Calculated properties

PET-OMat-S (machine-learned potential) predicts that BaSrPdZn in R3m has a lowest zone-centre optic mode frequency (negative when imaginary) of 58.29 cm⁻¹. r²SCAN gives Ag5Au in Amm2 a B0 of 110 GPa. RPBE predicts that LuPd2Ge in Pnma (remark: −0.37 eV and −0.50 eV on other faces) has a RPBE ΔE_ads(*H) of -0.27 eV. HSE predicts that FrPmSe2 in R-3m (remark: 4f levels left out) has a theoretical Eg (direct) of 3.11 eV, a theoretical band gap including spin-orbit coupling of 2.39 eV and a theoretical smallest same-k valence-to-conduction gap with SOC of 2.92 eV. r2SCAN with HSE06 band edges gives WSi2/AlGaSb2(001) (remark: this method failed a lab check: a barrier's change between two contacts on one III–V crystal; this method failed a lab check: a barrier's change between two nitrides or other such compounds on Si or Ge) an Ec − EF at the interface of 0.554 eV and an EF − Ev at the interface of 0.294 eV. r²SCAN predicts that the (10-10) surface of Pr3NbO4Cl6 in P63/m (ending in Cl over Cl) has a change in distance of the outermost Cl atoms from the slab midplane on relaxation of -0.07 angstrom. r²SCAN predicts that V4Zn in I4/mmm has a real permittivity ε′ at 633 nm of 0.39 and an imaginary part of the dielectric function at 633 nm of 24. r²SCAN gives NaCo5S8 in C2/m an average QTAIM charge of Na of 0.88 e, an average QTAIM charge of Co of 0.80 e and an average QTAIM charge of S of -0.61 e.